{"compound": "Eu2H3Cl", "space_group": "P-3m1", "method": "DFT (r2SCAN)", "isochoric heat capacity CV at T = 50 K [J/(mol K)]": 37.8, "isochoric heat capacity CV at T = 100 K [J/(mol K)]": 61.2, "isochoric heat capacity CV at T = 200 K [J/(mol K)]": 79.8, "isochoric heat capacity CV at T = 298 K [J/(mol K)]": 96.0, "isochoric heat capacity CV at T = 600 K [J/(mol K)]": 127.2, "isochoric heat capacity CV at T = 1000 K [J/(mol K)]": 140.4}